First-principles data

## tetragonal Ba$_2$Ag (I4/mmm, no. 139)
PET-OMAD-S (machine-learned potential) results
formation enthalpy: -0.10 eV atom⁻¹

## tetragonal Y$_2$ScSb$_2$ (P4/mbm, no. 127)
r2SCAN+rVV10 results
electric field gradient V$_{zz}$ at Sb: 3.54 ×10²¹ V/m²
η of the EFG at Sb: 0.88
magnitude of the Sb quadrupole coupling constant: 46.5 MHz
highest-frequency Sb NQR line: 12.5 MHz